DFT results

compound	symmetry	theory	result
triclinic CdCaSi2O6	P-1, no. 2	r2SCAN shifted to the HSE06 gap	static refractive index n(0) 1.67; high-frequency dielectric constant 2.79; refractive index at 589 nm 1.69; long-wavelength birefringence 0.017; 589 nm birefringence 0.019; Abbe number Vd 60
monoclinic GeSiON2	Cm, no. 8	r2SCAN	maximum longitudinal piezoelectric stress coefficient 0.32 C/m2; longitudinal piezoelectric d constant maximised over direction 2.2 pC/N; highest piezoelectric d constant for shear deformation 4.9 pC/N; absolute value of the hydrostatic piezoelectric charge coefficient 0.3 pC/N; largest longitudinal piezoelectric voltage constant 39.4 mV m/N; max. thickness-mode k² 0.6 %